Computed values

At the r2SCAN+rVV10 with HSE06 band edges level, a film of tetragonal Zr3GeO8(001) on cubic SrSe(100) shows a valence band offset E_v(Zr3GeO8) − E_v(SrSe) of -3.01 eV and a conduction band offset E_c(Zr3GeO8) − E_c(SrSe) of -0.24 eV.

At the r2SCAN+rVV10 with HSE06 band edges level, a film of orthorhombic GeSe(100) on orthorhombic Cu2ZnSiS4(010) shows a valence band offset E_v(GeSe) − E_v(Cu2ZnSiS4) of 0.49 eV and a conduction band offset E_c(GeSe) − E_c(Cu2ZnSiS4) of -0.87 eV.

At the r2SCAN+rVV10 with HSE06 band edges level, F-43m ScPtSb(110) on P42/m PdS(101) shows a valence band offset E_v(ScPtSb) − E_v(PdS) of 1.07 eV and a conduction band offset E_c(ScPtSb) − E_c(PdS) of 0.96 eV.

According to r2SCAN+rVV10 with HSE06 band edges, a film of orthorhombic SiS2(110) on cubic SrTiO3(100), coincidence cell 2 has a valence band offset E_v(SiS2) − E_v(SrTiO3) of -0.728 eV and a conduction band offset E_c(SiS2) − E_c(SrTiO3) of -0.188 eV.

At the r2SCAN+rVV10 with HSE06 band edges level, a film of monoclinic ZrSe3(001) on monoclinic TaON(100) shows a valence band offset E_v(ZrSe3) − E_v(TaON) of 1.91 eV and a conduction band offset E_c(ZrSe3) − E_c(TaON) of -0.218 eV.

According to r2SCAN+rVV10 with HSE06 band edges, a film of trigonal Pr2O2S(0001) on cubic LiCl(100), coincidence cell 2 (remark: 4f levels left out) has a valence band offset E_v(Pr2O2S) − E_v(LiCl) of 1.36 eV and a conduction band offset E_c(Pr2O2S) − E_c(LiCl) of -2.66 eV.

According to r2SCAN+rVV10 with dielectric-dependent hybrid r2SCAN band edges, a film of tetragonal Ga2AsP(001) [zincblende (100)] on tetragonal ZnSiAs2(100), coincidence cell 4 (remark: not checked against measurements) has a valence band offset E_v(Ga2AsP) − E_v(ZnSiAs2) of -0.08 eV and a conduction band offset E_c(Ga2AsP) − E_c(ZnSiAs2) of 0.00 eV.

At the HSE06 level, I-42d AgGaTe2(110) on I-42d ZnSnSb2(110) (remark: not checked against measurements) shows a valence band offset E_v(AgGaTe2) − E_v(ZnSnSb2) of -0.56 eV and a conduction band offset E_c(AgGaTe2) − E_c(ZnSnSb2) of 0.14 eV.

At the r2SCAN+rVV10 with HSE06 band edges level, a film of cubic RbCl(100) on cubic CdTe(100) shows a valence band offset E_v(RbCl) − E_v(CdTe) of -2.70 eV and a conduction band offset E_c(RbCl) − E_c(CdTe) of 2.30 eV.

According to r2SCAN+rVV10 with HSE06 band edges, a film of orthorhombic Pb3O4(110) on hexagonal Sc2O2S(0001) has a valence band offset E_v(Pb3O4) − E_v(Sc2O2S) of -0.191 eV and a conduction band offset E_c(Pb3O4) − E_c(Sc2O2S) of -1.69 eV.

At the r2SCAN+rVV10 with HSE06 band edges level, a film of 4H SiC(0001)A on orthorhombic InS(101) shows a valence band offset E_v(SiC) − E_v(InS) of 0.329 eV and a conduction band offset E_c(SiC) − E_c(InS) of 1.58 eV.

At the r2SCAN+rVV10 with HSE06 band edges level, Fm-3m CaF2(110) on Fd-3m Si(110), fit 4 shows a valence band offset E_v(CaF2) − E_v(Si) of -6.06 eV and a conduction band offset E_c(CaF2) − E_c(Si) of 2.31 eV. Experimentally, the interface of CaF2 with Si has a conduction band offset of 2.8 eV (in size, (111) face, average value, photoemission).

At the r2SCAN+rVV10 with HSE06 band edges level, a film of hexagonal AlN(10-10) on α-B6O(10-11), coincidence cell 2 shows a valence band offset E_v(AlN) − E_v(B6O) of -1.34 eV and a conduction band offset E_c(AlN) − E_c(B6O) of 1.50 eV.

According to r2SCAN+rVV10 with dielectric-dependent hybrid r2SCAN band edges, a film of orthorhombic SrSnO3(010) on cubic SrTiO3(100) (remark: this method missed its lab check) has a valence band offset E_v(SrSnO3) − E_v(SrTiO3) of -0.93 eV and a conduction band offset E_c(SrSnO3) − E_c(SrTiO3) of 0.12 eV.

At the r2SCAN+rVV10 with HSE06 band edges level, a film of tetragonal NbO2(100) on hexagonal Si3N4(11-20) shows a valence band offset E_v(NbO2) − E_v(Si3N4) of 3.31 eV and a conduction band offset E_c(NbO2) − E_c(Si3N4) of -0.96 eV.

At the r2SCAN+rVV10 with HSE06 band edges level, a film of cubic GaP(110) on tetragonal ZnGeAs2(110) (remark: not checked against measurements) shows a valence band offset E_v(GaP) − E_v(ZnGeAs2) of -0.63 eV and a conduction band offset E_c(GaP) − E_c(ZnGeAs2) of 0.56 eV.